Simulation summary

crystal; space group; theory; remark; result
NbWS4 (niobium tungsten sulfide); #12; rVV10; -; "cell volume V 229.6 Å³; number of formula units Z 2"
SrIn2SbP; #186; DFT (PBE); -; "cell volume V 310.2 Å³; number of formula units Z 2"
La3AlC; Pm-3m; PET-OMAD-S (machine-learned potential); -; "cell volume V 137.6 Å³; number of atoms in the cell 5"
LaVMnP2 (lanthanum vanadium manganese phosphide); #119; r2SCAN meta-GGA; doubtful; cell volume V (Z = 2) 182.9 Å³
FeCrSe4 (iron chromium selenide); #12; r2SCAN+rVV10; -; "cell volume V (Z = 4) 480.7 Å³; volume per atom 20.03 Å³"
Co6CdCu2Si3 (cobalt cadmium copper silicide); #65; DFT (PBEsol); -; "cell volume V (24 atoms) 266.4 Å³; volume per atom 11.10 Å³"
Bi7Ta3O18 (bismuth tantalum oxide); #1; r2SCAN meta-GGA; -; "cell volume V (56 atoms) 821.0 Å³; volume per atom 14.66 Å³"
zinc blende cadmium telluride; -; PBEsol+D3(BJ); -; "cell volume V 264.2 Å³; number of formula units Z 4"
ZrMoIr2Si2 (zirconium molybdenum iridium silicide); #26; r2SCAN meta-GGA; -; cell volume V (Z = 2) 180.6 Å³
Cs6GaBAs4; #5; MS0; -; cell volume V (24 atoms) 1041 Å³
lonsdaleite-type tin; -; DFT (PBEsol); -; "cell volume V 138.8 Å³; number of atoms in the cell 4"
Tl4NpF10 (thallium neptunium fluoride); #12; r2SCAN meta-GGA; -; cell volume V (30 atoms) 528.3 Å³
Mg4HgO5 (magnesium mercury oxide); #166; r2SCAN+rVV10; -; "cell volume V (hexagonal axes) 637.2 Å³; number of formula units Z 6"
In3GaAlN5 (indium gallium aluminum nitride); #8; SevenNet-l3i5 (machine-learned potential); -; "cell volume V 280.0 Å³; number of formula units Z 2"
HfTiCSb; P63mc; HISS+SOC; -; cell volume V (8 atoms) 126.3 Å³
In4LaY intermetallic; #216; DFT-LDA; -; cell volume V (24 atoms) 589.4 Å³